Crystal	Symmetry	Functional	Result
V2CdGeO6	#146	DFT (PBE)	cell volume V (hexagonal axes, 30 atoms) 366.8 Å³; volume per atom 12.23 Å³
Pt3Sr2BaSb3	#155	PET-MAD-S 1.6 (machine-learned potential)	volume of the unit cell (hexagonal axes) 759.6 Å³; number of formula units Z 3
LaFe2Ga8	Pbam	r2SCAN meta-GGA	unit cell volume 731.7 Å³; number of formula units Z 4
Cd2HgS2Se	#160	Stillinger-Weber (force field)	unit cell volume (hexagonal axes, Z = 3) 466.0 Å³
In3Pt4La2Si	#115	r2SCAN meta-GGA	cell volume V 218.4 Å³; number of formula units Z 1
CoCd3Se2S2	#38	DFT (PBE)	cell volume V 411.8 Å³; number of atoms in the cell 16
Zr2Ba3O7	#139	MACE-MPA-0 (machine-learned potential)	cell volume 400.9 Å³; number of formula units Z 2; volume per atom 16.70 Å³
Cs2Rb3KCl6	C2/m	r2SCAN+rVV10	cell volume V 875.5 Å³; number of atoms in the cell 24
Rb2MnF4	I4/mmm	r2SCAN+U	unit cell volume (Z = 2) 248.5 Å³; volume per atom 17.75 Å³
sodium bisulfate	#14	MACE-MPA-0+D3(BJ) (machine-learned potential)	unit cell volume 333.5 Å³; number of atoms in the cell 28
Co4FeMn5	#123	DFT (PBEsol)	unit cell volume 110.1 Å³; number of atoms in the cell 10
WN	I41md	r2SCAN+SOC	cell volume V 81.34 Å³; number of formula units Z 4